Computed values

Ge2SiC in P-4m2, -2% uniaxial strain along [001]
functional: PET-MAD-S 1.6 (machine-learned potential)
energy relative to the unstrained cell: 3.193 meV/atom
uniaxial stress, positive in tension: -3.055 GPa

wurtzite aluminum nitride in P6_3mc, #186, -0.75% strain applied along the [11-20] axis
functional: PET-OMAD-S (machine-learned potential)
energy relative to the unstrained cell: 0.587 meV/atom
uniaxial stress, positive in tension: -2.404 GPa

rhombohedral BaHgO2 in R-3m, #166, -1% biaxial strain parallel to (0001)
functional: DFT (LDA)
energy relative to the unstrained cell: 0.974 meV/atom
mean in-plane stress, positive in tension: -0.715 GPa

zinc-blende aluminum phosphide, +2.4% biaxial strain parallel to (001)
functional: GFN1-xTB (tight binding)
energy relative to the unstrained cell: 7.232 meV/atom
mean in-plane stress, positive in tension: 2.179 GPa